{"compound": "Sc2RhIr4AlB2", "space_group": "P2/m, monoclinic", "method": "r²SCAN", "unit cell volume (Z = 2) [Å³]": 264.6}
{"compound": "KVWF6", "space_group": "Cm, monoclinic", "method": "r²SCAN+U", "unit cell volume (18 atoms) [Å³]": 281.0}
{"compound": "romarchite (tin monoxide)", "method": "PBE+D3(BJ)", "unit cell volume (Z = 2) [Å³]": 69.90}
{"compound": "PtPdGeSi", "space_group": "Pmc21, orthorhombic", "method": "PBEsol", "unit cell volume (8 atoms) [Å³]": 122.9}
{"compound": "Ca2CdSnTe4", "space_group": "P4/mmm, tetragonal", "method": "r²SCAN+rVV10", "unit cell volume [Å³]": 247.7, "number of formula units Z": 1, "volume per atom [Å³]": 30.96}
{"compound": "Ge3Si5C4", "space_group": "Pm, monoclinic", "method": "PBEsol", "unit cell volume [Å³]": 163.9, "number of formula units Z": 1, "volume per atom [Å³]": 13.66}
{"compound": "NbZn3Pt4", "space_group": "I4/mmm, tetragonal", "method": "PBEsol", "unit cell volume (Z = 2) [Å³]": 235.2, "volume per atom [Å³]": 14.70}
{"compound": "HfGeVO6", "space_group": "P42nm, tetragonal", "method": "r²SCAN+U", "unit cell volume (18 atoms) [Å³]": 189.5}
{"compound": "Cd4Nb2O9", "space_group": "P-3c1, trigonal", "method": "r²SCAN", "unit cell volume (30 atoms) [Å³]": 390.0}
{"compound": "Tb(CH3ON)2(HCO2)3", "space_group": "C2", "method": "r²SCAN", "unit cell volume [Å³]": 496.5, "number of atoms in the cell": 50}
{"compound": "Y2Cu2Ga", "space_group": "Cmmm, orthorhombic", "method": "r²SCAN", "unit cell volume (Z = 2) [Å³]": 198.5, "volume per atom [Å³]": 19.85}
{"compound": "rutile platinum dioxide", "method": "PBEsol", "remark": "doubtful", "unit cell volume [Å³]": 65.04, "number of atoms in the cell": 6, "volume per atom [Å³]": 10.84}
{"compound": "Nb2VFe5B2", "space_group": "P4/mbm, tetragonal", "method": "r²SCAN", "unit cell volume (20 atoms) [Å³]": 220.6}
{"compound": "Pb2AsTe4", "space_group": "C2/m, monoclinic", "method": "r²SCAN+rVV10", "unit cell volume [Å³]": 455.1, "number of formula units Z": 2}
{"compound": "BNbO4", "space_group": "I41/amd, tetragonal", "method": "SevenNet-0 (machine-learned potential)", "unit cell volume [Å³]": 221.3, "number of formula units Z": 4}
{"compound": "Ba3Cd2As4", "space_group": "C2/m", "method": "r²SCAN+rVV10", "unit cell volume (Z = 2) [Å³]": 530.1}